First-principles data

optB88-vdW gives CsCl-type TiFe a net moment of 0.00 μB/formula unit.

r2SCANh predicts that InPa3N6 [Cmc2_1] has a net moment of 0.00 μB/formula unit.

DFT-r2SCAN predicts that MgRh2Bi [Fm-3m] has a net moment of 0.87 μB/formula unit.

DFT-r2SCAN predicts that Ho2ScNi2 [P4/mbm] (remark: 4f moments left out) has a net moment of 0.00 μB/formula unit.

r2SCAN+rVV10 gives TiS3 [P2_1/m] a net moment of 0.00 μB/formula unit.

DFT-HSE06 gives RbCeTe2 [R-3m] (remark: other calculations of this phase find no net moment) a net moment of 1.0 μB/formula unit.

DFT (LDA) gives Fe3CoNi8 [P2/m] (remark: another spin order may be lower) a net moment of 14.39 μB/formula unit.

PBEsol+SOC gives Co3AgAl4 [P3m1] (remark: another spin order may be lower) a net moment of 3.49 μB/formula unit.

DFT-PBEsol gives FePd [R-3m] a net moment of 3.17 μB/formula unit.

r2SCAN+rVV10 gives K4Pa3UTe8 [R-3m] a net moment of 0.00 μB/formula unit.

DFT-r2SCAN gives ThAlGe [Cmcm] a net moment of 0.00 μB/formula unit.

DFT-r2SCAN gives GdYB4C4 [I422] a net moment of 7.08 μB/formula unit.

DFT-r2SCAN gives Co2B [Pnma] a net moment of 2.11 μB/formula unit.

optB86b-vdW predicts that WSeS [P31c] has a net moment of 0.00 μB/formula unit.

r2SCAN+U predicts that Li3NiCr2O6 [P-1] has a net moment of 0.00 μB/formula unit.

WC gives CsFe2SbP [Cmcm] (remark: another spin order may be lower) a net moment of 1.37 μB/formula unit.